{"formula": "CaInF5", "sg": "C2/c", "case": "La on Ca's site", "xc": "r2SCAN with HSE06 band edges", "(+1/0) CTL above the VBM [eV]": 5.65, "(+1/0) CTL below the CBM [eV]": 1.72}